PET-OMat-S (machine-learned potential) gives tetragonal cesium gold bromide Cs5AuBr4 (space group I4/mmm) a unit cell volume (Z = 2) of 1015 Å³.

r2SCAN+D4 predicts that GdFe3(BO3)4 (space group R32) has a unit cell volume (hexagonal axes, 60 atoms) of 597.6 Å³ and a volume per atom of 9.960 Å³.